Simulation summary

Ti<sub>2</sub>Mo<sub>2</sub>Ni [I4/mmm]
functional: r²SCAN
energy of formation: -0.26 eV per atom

Zr3Pd4Bi2Sb2 [I-42m], electrons
functional: r2SCAN with spin–orbit coupling
remark: The undoped crystal's own electrons and holes change the coefficient by 10 μV/K or more up to 10¹⁸ per cm³ at 600 K and up to 10¹⁹ at 900 K, and the second set's often at heavier doping and lower temperature too. Those values hang on the gap, and on giving electrons and holes the same relaxation time. HSE06 gives these bands a gap of 0.58 eV
highest power factor over relaxation time (300 K): 12 ×10¹⁰ W/(m K² s)
highest power factor over relaxation time (600 K): 37 ×10¹⁰ W/(m K² s)
highest power factor over relaxation time (900 K): 61 ×10¹⁰ W/(m K² s)

Y<sub>2</sub>Pd<sub>3</sub>AuSi<sub>4</sub> [P-4m2]
functional: r²SCAN
width of hyperbolic range: 0.00 eV
mean interband ε2 from 800 to 2500 nm: 24

double perovskite Cs<sub>2</sub>NaDyBr<sub>6</sub>
functional: r2SCAN+rVV10 shifted to the HSE06 gap
remark: 4f levels left out
refractive index at long wavelengths: 1.76
electronic permittivity: 3.09
refractive index at 589 nm: 1.79
Abbe number: 33
onset of direct absorption at 1 per μm: 5.71 eV
calculated onset above band gap: 0.18 eV

CdBeO<sub>2</sub> [Pna2<sub>1</sub>]
functional: r²SCAN
electronic permittivity: 4.15
ionic permittivity: 6.02
refractive index: 2.04
birefringence: 0.058
reflectance below the gap: 0.117
electronic polarisability: 5.14 Å³ per formula unit

Pd<sub>2</sub>InGa<sub>2</sub> [P-3m1]
functional: r²SCAN
interband ε2 (3 eV): 14
interband ε2 (5 eV): 7.6

junction between GaPSb (Sb content 18.75%) and AlGaAs (Al content 6.25%) on a (001) GaAs substrate
functional: HSE06 with spin–orbit coupling
electron barrier from the first layer into the second: -0.135 eV
hole barrier from the first layer into the second: 0.046 eV
calculated first layer's gap: 1.463 eV
calculated second layer's gap: 1.373 eV

YbMgPd [Pnma]
functional: r²SCAN
quadrupole coupling size (Pd): 78.9 MHz
highest NQR line (Pd): 22.4 MHz

Ba2Pt4CuZn3 [P-4m2]
functional: r²SCAN
resistivity times mean free path along worst axis: 40.8 ×10⁻¹⁶ Ω m²

CuInSiSe<sub>4</sub> [I-4]
functional: r2SCAN+rVV10 and r2SCAN
elastic constant (C16): -1.3 GPa

HfGe2 [Cmcm]
functional: r²SCAN
highest mode slope: 3.8 cm-1/GPa
highest mode Gruneisen parameter: 1.89
least Gruneisen parameter of modes from 50 cm-1: 1.24
bulk modulus: 120 GPa

TiNb<sub>2</sub>S<sub>2</sub>Se<sub>4</sub> [P3m1]
functional: rev-vdW-DF2
reflectance at 589 nm: 32.92 %
refractive index at 589 nm: 3.495
extinction coefficient at 589 nm: 0.797
refractive index at 193 nm: 1.320
extinction coefficient at 193 nm: 1.800

HgTlCl [P4/nmm]
functional: PBEsol
volume: 28.1 Å³ per atom

Nb<sub>4</sub>InB<sub>2</sub>S [P-6m2]
functional: r²SCAN
interband ε2 (0.5 eV): 30
interband ε2 (0.75 eV): 25
interband ε2 (1 eV): 34
interband ε2 (1.25 eV): 28
interband ε2 (1.5 eV): 24
interband ε2 (2 eV): 19

La3IrZn [Fmmm], 193Ir Mössbauer spectrum
functional: r²SCAN
isomer shift against Ir metal (Ir): 2.22 mm/s

SrCrP<sub>2</sub>O<sub>7</sub> [P2<sub>1</sub>/c], absolute temperature 300 K
functional: r2SCAN+U
median free path (heat carriers): 22 nm
median speed (heat carriers): 2.9 km/s
median lifetime (heat carriers): 6.3 ps